Simulation summary

Sr2CoIrO6 (space group P-1) / r2SCAN+U / maximum spin moment within an atomic sphere: 2.64 μ_B / energy of the most stable non-altermagnetic spin configuration with respect to the most stable altermagnetic one: -6.4 meV per magnetic atom
MnMoN2 (space group P6_3/mmc) / r2SCAN / G: 134 GPa / Young modulus: 342 GPa / Poisson's ratio (μ): 0.28 / density: 7.45 g/cm³ / incompressibility K: 259 GPa / elastic anisotropy index Aᵁ: 0.46
Zr6IrIn (space group R-3) / r2SCAN / computed bandgap: 0.00 eV
cubic Bi2Sn2O7, (110) surface plane / r2SCAN (remark: may be polar) / surface energy γ: 1.19 J/m^2
ScZrCu2Ga2 (space group P-6m2) / PBEsol / lowest zone-centre optic mode frequency (negative when imaginary): 90.35 cm⁻¹ / ab-plane electron-phonon resistivity at room temperature: 74.70 uOhm cm / 300 K lattice-scattering resistivity along c: 65.95 uOhm cm / electron-phonon mass enhancement parameter λ: 0.744 / electron mean free path (EMFP) at room temperature: 3.028 nm
CaAgTe2 (space group P4/mmm), on the lattice of CaAgSe2 / r2SCAN / N(E) within ~0.2 eV of E_F: 0.385 states/eV per atom / Fermi velocity averaged over the Fermi surface: 6.225 10⁵ m/s
Pb3ZrTi2O9 (space group Cm), Bi incorporated on the Pb sublattice, Wyckoff position 2a at (0, 0, 0), chemical potentials most favourable to the defect / r2SCAN with HSE06 band edges (remark: further charges may be stable) / formation energy ΔE_f with the Fermi level at the center of the bandgap: -0.12 eV
zircon-type CeSiO4, T = 300 K / r2SCAN / lattice component of thermal conductivity (κ_l): 11 W/(m·K) / isotope-pure lattice thermal conductivity (LTC): 11 W/(m·K) / lattice thermal conductivity including grain-boundary scattering (100 nm grains): 7.3 W/(m·K) / lattice thermal diffusivity α_L: 4.8 mm²/s / isochoric heat capacity Cv: 2.31 MJ/(m³ K) / heat-capacity-weighted anharmonic phonon linewidth as a percentage of frequency: 1.2
Sr2PdPt4As3 (space group P-4m2) / r2SCAN / ħω_p: 3.93 eV / rms Fermi velocity ⟨v_F²⟩^(1/2): 5.11 ×10⁵ m/s / ρλ: 16.7 ×10⁻¹⁶ Ω m² / smallest intraband plasma frequency: 2.89 eV / largest intraband plasma frequency: 4.36 eV / ρλ product along the best axis: 13.9 ×10⁻¹⁶ Ω m²
La3YBi4 (space group Cmmm) / PBEsol / Debye temperature from elastic constants: 191.7 K
Ba2TiSi2O8 (space group P4bm), Ti-on-Si antisite / r2SCAN with HSE06 band edges (remark: further charges may be stable) / ZPL (e⁻ capture at q = +1): 4.85 eV / E_rel (e⁻ capture at q = +1): 1.39 eV / mean phonon energy E_ph for capture of an electron by the +1 charge state: 72 meV / classical CC-diagram barrier to nonradiative electron trapping by a defect of charge +1: 2.17 eV / PL band maximum ħω_max for radiative capture of a CBM electron in charge state +1: 3.47 eV / free-to-bound emission linewidth at room temperature (electron capture in charge state +1): 0.79 eV
SrPd2P4 (space group Fddd) / r2SCAN / principal EFG component V_zz at the Sr site: 3.61 ×10²¹ V/m² / strontium electric field gradient (EFG) asymmetry parameter: 0.36 / modulus of the strontium nuclear quadrupole coupling e²Qq/h: 26.6 MHz / frequency of the uppermost Sr NQR line: 4.39 MHz / principal EFG component V_zz at the P site: -6.47 ×10²¹ V/m² / phosphorus electric field gradient (EFG) asymmetry parameter: 0.92